First-principles data

inverse spinel magnesium indium oxide (P4122) | r2SCAN | powder SHG coefficient 0.00 pm/V | max. d_SHG (all polarizations parallel) 0.00 pm/V
Li2BaEr4Te6 (R3m) | r2SCAN | width of the hyperbolic energy window 0.22 eV | C* 16 | L* 45 | a* 16 | b* (yellowness/blueness) 1 | lowest plasma energy E_p over electric-field directions 0.41 eV
ML HfS2 supported on Ru(10-11) | r2SCAN+rVV10 with HSE06 band edges (remark: this method failed a lab check: a barrier's change between two contacts, against spectra) | φ_Bn 0.478 eV | φ_Bp 1.575 eV
ZnAl2(01-11) slab (P-3m1) | r2SCAN | workfunction 4.05 eV